Simulation summary

At the r2SCAN+rVV10 level, Sr8As5I (space group I-4) shows a cell volume of 864.1 Å³, a number of atoms in the cell of 28 and a volume per atom of 30.86 Å³.
At the PET-MAD-S 1.6+D3(BJ) (machine-learned potential) level, monoclinic ZrCl2Br2 (space group P2/c, no. 13) shows a cell volume (Z = 2) of 301.0 Å³.
At the SevenNet-l3i5 (machine-learned potential) level, orthorhombic lithium monouranate (space group Cmmm, no. 65) shows a cell volume of 186.6 Å³ and a number of formula units Z of 2.
According to r2SCAN+rVV10, orthorhombic BaO2·2H2O (space group Cmm2, no. 35) has a cell volume of 176.8 Å³, a number of formula units Z of 2 and a volume per atom of 9.820 Å³.
According to DFT (r2SCAN), delafossite YCuO2 (space group R-3m, no. 166) has a cell volume (hexagonal axes, 12 atoms) of 183.7 Å³.
According to PET-OMat-S (machine-learned potential), monoclinic SnSi5N8 (space group Pm, no. 6) has a cell volume of 161.6 Å³ and a number of formula units Z of 1.
At the DFT (PBEsol) level, cubic Dy6Ni16Si7 (space group Fm-3m, no. 225) shows a cell volume of 1565 Å³ and a number of formula units Z of 4.
At the SevenNet-l3i5 (machine-learned potential) level, In3PAs2 (space group P3m1) shows a cell volume of 171.5 Å³ and a number of atoms in the cell of 6.
According to PET-OMAD-S (machine-learned potential), wurtzite cuprous hydride has a cell volume of 30.78 Å³ and a number of formula units Z of 2.
According to r2SCAN+U, monoclinic La2MnPtO6 (space group P2_1/c, no. 14) has a cell volume of 258.8 Å³, a number of atoms in the cell of 20 and a volume per atom of 12.94 Å³.
At the DFT (PBE) level, orthorhombic YZnB4 (space group Cmmm, no. 65) shows a cell volume (Z = 4) of 247.9 Å³.
According to r2SCAN+rVV10, monoclinic RhTeCl (space group C2/m, no. 12) has a cell volume (12 atoms) of 279.2 Å³.
According to DFT (PBEsol), tetragonal HfZrAg (space group P4/mmm, no. 123) has a cell volume of 121.3 Å³ and a number of atoms in the cell of 6.
According to DFT (r2SCAN), triclinic GaPTe3Se (space group P1, no. 1) has a cell volume (6 atoms) of 193.3 Å³ and a volume per atom of 32.21 Å³.
According to r2SCAN+rVV10, tetragonal Na4VS4 (space group I-42m, no. 121) has a cell volume (18 atoms) of 462.2 Å³.
At the r2SCAN+rVV10 level, LiF (space group I4/mmm) shows a cell volume (Z = 4) of 78.30 Å³ and a volume per atom of 9.788 Å³.
At the DFT (r2SCAN) level, BaZrSi3O9 (space group P-6c2) shows a cell volume of 401.0 Å³, a number of formula units Z of 2 and a volume per atom of 14.32 Å³.
According to DFT (PBE), orthorhombic CrAsP4 (space group Pna2_1, no. 33) has a cell volume of 390.5 Å³ and a number of atoms in the cell of 24.
According to hybrid DFT (HSE06), triclinic BaV8O16 (space group P-1, no. 2) has a cell volume (Z = 1) of 288.8 Å³ and a volume per atom of 11.55 Å³.
According to hybrid DFT (HSE06), monoclinic HgSn3S2Te2 (space group Cm, no. 8) has a cell volume of 503.5 Å³ and a number of formula units Z of 2.
At the DFT (r2SCAN) level, cubic MgFeRh2 (space group Fm-3m, no. 225) shows a cell volume of 221.8 Å³ and a number of formula units Z of 4.
At the DFT (PBE) level, rhombohedral silver chromium diselenide (space group R3m, no. 160) shows a cell volume (hexagonal axes) of 257.2 Å³ and a number of formula units Z of 3.
At the PET-OMat-S (machine-learned potential) level, trigonal calcium iron arsenide (space group P-3m1, no. 164) (remark: not the ground state) shows a cell volume (5 atoms) of 93.77 Å³.
According to DFT (PBE), RbSrBi (space group P4/nmm) has a cell volume of 293.6 Å³ and a number of atoms in the cell of 6.
According to hybrid DFT (HSE06), trigonal Hf6PdSn (space group P3, no. 143) has a cell volume of 503.0 Å³, a number of atoms in the cell of 24 and a volume per atom of 20.96 Å³.
According to r2SCAN+rVV10, monoclinic Ti5Fe2Ru8Sn2Si3 (space group Cm, no. 8) has a cell volume of 544.8 Å³ and a number of atoms in the cell of 40.
At the hybrid DFT (HSE06) level, double perovskite strontium magnesium tungstate (space group I4/m, no. 87) shows a cell volume (20 atoms) of 246.8 Å³.
According to DFT (r2SCAN), hexagonal CaHf3N4 (space group P6_3/mmc, no. 194) has a cell volume (16 atoms) of 195.7 Å³.
According to EAM (force field), orthorhombic Ni2Pd3Au (space group Cmmm, no. 65) has a cell volume (Z = 2) of 169.0 Å³ and a volume per atom of 14.09 Å³.
At the DFT (r2SCAN) level, cubic HfFe4Sn (space group F-43m, no. 216) shows a cell volume of 352.8 Å³, a number of formula units Z of 4 and a volume per atom of 14.70 Å³.
According to DFT (r2SCAN), orthorhombic calcium metatantalate (space group Cmc2_1, no. 36) has a cell volume of 454.7 Å³ and a number of atoms in the cell of 36.
At the HSEsol level, monoclinic Y2Mo4O15 (space group P2_1/c, no. 14) shows a cell volume of 653.5 Å³ and a number of atoms in the cell of 42.